neodymium dihydroxychloride [P21/m, no. 11] / DFT-r2SCAN / unit cell volume: 152.5 Å³ / number of atoms in the cell: 12
Mo2F [Pbcn, no. 60] / DFT-r2SCAN / unit cell volume: 168.8 Å³ / number of formula units Z: 4
Ag8Pt(BC4N4)7(CN)4 [P1, no. 1] / DFT-r2SCAN / unit cell volume (80 atoms): 1424 Å³
Sr6BeSi6O18 [P1, no. 1] / DFT-r2SCAN / unit cell volume: 442.7 Å³ / number of formula units Z: 1 / volume per atom: 14.28 Å³
MgZn2S2Te [Imm2, no. 44] / PET-MAD-S 1.6 (machine-learned potential) / unit cell volume: 282.4 Å³ / number of formula units Z: 2
2-MnP4 [P-1] / BEEF-vdW / unit cell volume: 147.2 Å³ / number of formula units Z: 2
Ca3PBr3 [Pm-3m, no. 221] / DFT-PBEsol / unit cell volume: 195.5 Å³ / number of atoms in the cell: 7
Cr2GaAs [P21, no. 4] / PET-OMat-S (machine-learned potential) / unit cell volume: 115.1 Å³ / number of formula units Z: 2 / volume per atom: 14.38 Å³